Computed values

Compound, Space group, Functional, Intraband plasma frequency [eV], rms Fermi velocity ⟨v_F²⟩^(1/2) [×10⁵ m/s], ρ_0 × λ [×10⁻¹⁶ Ω m²], Minimum plasma energy ħω_p [eV], Maximum plasma energy ħω_p [eV], ρ × λ (best axis) [×10⁻¹⁶ Ω m²]
Si4 W3 Zr2, Pnma, r2SCAN, 2.64, 2.99, 22.8, 1.91, 3.24, 14.9
Br6 Ge1 Sc4, Pbam, r2SCAN+rVV10, 1.72, 2.84, 50.3, 0.54, 2.88, 18.7